{"formula": "trigonal Sn3Se4Te2", "sg": "P-3m1", "xc": "rVV10", "density of electronic states g(E) within roughly 0.2 eV on either side of the Fermi level [states/eV per atom]": 0.389, "Hill-averaged shear modulus GH [GPa]": 10.09, "Hill-averaged Young's modulus [GPa]": 26.65, "stiffness matrix element C11 [GPa]": 63.02, "stiffness matrix element C12 [GPa]": 24.08, "stiffness matrix element C13 [GPa]": 22.04}
{"formula": "NaScSi2O6", "sg": "C2/c", "case": "at 600 K", "xc": "r²SCAN", "force from third-order IFCs as % of that from second-order IFCs at classical thermal displacements": 19, "four-phonon percentage of the total scattering rate of heat-carrying phonons": 20, "coherence contribution to lattice thermal conductivity in percent": 30}
{"formula": "orthorhombic PuMnAl2", "sg": "Cmcm", "xc": "r²SCAN", "largest atom-resolved magnetic moment [μ_B]": 4.46, "saturation magnetisation μ_0M_s [T]": 0.48, "absolute spin polarisation at the Fermi level [%]": 25}
{"formula": "Mo2STe3", "sg": "P3m1", "case": "+3% biaxial strain in the (0001) plane, other dimensions held", "xc": "PBEsol+DMFT", "largest lasting magnetic moment of any d shell in the paramagnetic regime [μ_B]": 0.141, "max. instantaneous d moment [μ_B]": 1.809, "quasiparticle mass enhancement": 1.172}
{"formula": "Fm-3m NaCl(100) on Pm-3m SrMnO3(100)", "xc": "r2SCAN+rVV10", "work per unit area to separate the interface into two free surfaces [J m⁻²]": 1.43, "shortest interatomic distance across the interface [angstrom]": 2.40, "dipole-induced potential shift at the interface [eV]": -0.545}
{"formula": "rhombohedral La3Pd7Cu2", "sg": "R-3m", "xc": "r²SCAN", "ρ × λ (worst axis) [×10⁻¹⁶ Ω m²]": 28.5}
{"formula": "rutile GeO2", "sg": "P42/mnm", "case": "nitrogen replacing oxygen paired with gallium replacing germanium", "xc": "PBE0", "remark": "Ga_Ge–N_O(+4) may not be converged; Ga_Ge–N_O(+3) has rearranged away from the named sites", "(4+/3+) defect level above the top of the valence band [eV]": 1.18}
{"formula": "orthorhombic Mn5Ga", "sg": "Cmmm", "xc": "r2SCAN+DMFT at 600 K with a fixed double counting", "DMFT magnetic-ion character of the band-edge states (lesser of the two edge values, 0 if there is no gap or a broad band defines it) [%]": 0.00, "DMFT lasting moment m averaged over the Mn sites [μ_B]": 3.13}
{"formula": "rhombohedral ZnSn(BO3)2", "sg": "R-3", "case": "calculated at 300 K", "xc": "r²SCAN", "frequency below which phonons contribute 50% of κL [cm^-1]": 91, "frequency below which phonons contribute 90% of κL [cm^-1]": 233}
{"formula": "cubic CdS(110)/tetragonal LaCuOSe(102) heterojunction", "xc": "r2SCAN+rVV10 with HSE06 band edges", "valence-band offset (CdS minus LaCuOSe) [eV]": -1.25, "conduction-band offset (CdS minus LaCuOSe) [eV]": -1.76}
{"formula": "orthorhombic Cu2CdGeSe4", "sg": "Aem2", "xc": "HSE", "remark": "doubtful: it includes the strain energy of another functional's geometry", "E − E(I-42m ordering) [meV atom⁻¹]": 25.00}
{"formula": "alluaudite-type NaMn3(HPO4)2(PO4)", "xc": "r2SCAN+U", "O 2p orbital occupancy per atom": 5.1, "VBM-referenced center of mass of the occupied O 2p partial DOS [eV]": -4.46}
{"formula": "orthorhombic NaLi2Zr3Rh3Sn3", "sg": "Imm2", "xc": "SG4", "mixing energy relative to LiZrRhSn and NaZrRhSn in the F-43m structure [meV atom⁻¹]": 5.200}
{"formula": "tetragonal TiCuAl2", "sg": "P4/mmm", "xc": "LDA", "lowest optical-branch frequency at the BZ center (negative for an imaginary mode) [cm^-1]": 177.9}
{"formula": "hexagonal KAg2", "sg": "P63/mmc", "case": "lanthanum replacing potassium, sublattice concentration 1/12", "xc": "r2SCAN+D3(BJ)-ATM+SOC", "density of electronic states g(E) within roughly 0.4 eV on either side of the Fermi level [states/eV per atom]": 0.329}
{"formula": "Cs3AgS2", "sg": "R-3c", "xc": "r2SCAN+rVV10", "E_hull [meV atom⁻¹]": 0.0, "cohesive energy [eV/atom]": 3.01, "ρ [g/cm^3]": 3.99}